Simulation summary

LDA gives L12 FePd$_{3}$ a total magnetic moment of 4.26 μB per formula unit.

r²SCAN+rVV10 gives K$_{2}$Be$_{2}$O$_{3}$ (R$\bar{3}$m, rhombohedral) a total magnetic moment of 0.00 μB per formula unit.